compound, case, method, remark, shift of the electron barrier (doped less clean) [eV]
Sc substituting for Co at the CoSi₂(001)/Si(001) interface with a half monolayer of Co, impurity sheet density 0.84×10¹⁴ cm⁻², r²SCAN, another sort of site lies lower; an idealized interface; this method failed its lab check, -0.25